Calculated properties

compound, symmetry, system, theory, electronic heat capacity coefficient γ [mJ/(mol K²)], expt.
L21 TaCo2Al, -, -0.75% uniaxial strain along [110], PBEsol+DMFT, 19.928, -
BaYPdNiO5, P4mm, -, PBEsol+DMFT, 16.164, -
Ta3Mo4, "I4/mmm, no. 139", -, PBEsol+DMFT, 9.065, -
Co2ZrSi2, "I4/mmm, no. 139", -, PBEsol+DMFT, 7.400, -
Sc3Ni2Zn, "P4/mmm, no. 123", -, PBEsol+DMFT, 11.112, -
TiCu2Zn, "P4/mmm, no. 123", on the lattice of MnCu2Zn, PBEsol+DMFT, 8.080, -
Pb2TiTaO6, "P4/mmm, no. 123", -, PBEsol+DMFT, 10.95, -
alpha-titanium (Ti), -, -, PBEsol+DMFT, 2.699, Sommerfeld coefficient 3.3 mJ/(mol K²) (normal state)